r2SCAN with HSE06 band edges predicts that an oxygen monovacancy in BCoMgO4 (space group No. 62) (site 4c at 0.05 0.25 0.74, in the growth that favours it most) has a defect formation energy ΔH_D,q (q = +1, E_F = E_V) of 0.27 eV and a defect formation energy ΔH_D,q (q = 0, E_F = E_V) of 2.81 eV. r2SCAN meta-GGA gives Cu2TaAl (space group P3m1) a magnetic moment of 0.07 μB/atom. r2SCAN meta-GGA gives LaAl3H12 (space group R-3m) an in-plane electron effective mass m*_ab of 1.6 m_0 and a conduction-band effective mass along c of 3.7 m_0. r2SCAN meta-GGA gives Al3Ba2InZn4 (space group No. 115) a ħω_p (intraband, unscreened) of 5.32 eV, a minimum principal-axis bare plasma energy ħω_p,min of 4.80 eV, a lowest plasmon energy of 11.08 eV, a localized surface plasmon resonance quality factor −ε_1/ε_2 at 633 nm of 0.13, a fraction of incident sunlight absorbed by an opaque specimen of 39 % and a fraction of daylight transmitted by a 10-nm-thick film of 25 %. r2SCAN+rVV10 gives HfNaSe4V (space group No. 8) an abs(m_spin) on V (SOC) of 1.81 μB. r2SCAN+U gives CoCsF6Sc (space group No. 12) an electron DOS effective mass of 22 m_0, an effective density of states in the conduction band at 300 K of 2.6e+21 cm^-3, an E(next same-spin CB) − E(lowest CB) of 0.44 eV, an effective hole mass of 10 m_0, a valence-band density-of-states effective mass of 16 m_0 and an effective density of states in the valence band at 300 K of 1.6e+21 cm^-3. HSE12 gives CdMg4O6Zn (space group No. 5) (+1% uniaxial strain along [010]) a calculated smallest valence-to-conduction band gap at the same k-point of 4.491 eV. G0W0 from r2SCAN, before the exciton gives Y3InO6 (space group Ia-3) a calculated G₀W₀ quasiparticle gap (excitonic effects neglected) of 4.49 eV.